PBEsol gives FrBiF6 (space group R-3) a total magnetic moment per formula unit of 0.00 μB. BEEF-vdW predicts that Sr5Ca4C9S3 (space group P21) has a total magnetic moment per formula unit of 0.00 μB. r²SCAN+rVV10 gives Tl2Te (space group P-3m1) a total magnetic moment per formula unit of 0.00 μB. PBEsol predicts that K2MgAu9 (space group Pmm2) has a total magnetic moment per formula unit of 0.00 μB.